| Compound | Symmetry | Functional | Mean electron mass [m_e] |
|---|---|---|---|
| ZnV2O(PO4)2 | Pnma | r²SCAN+U | 6.00 |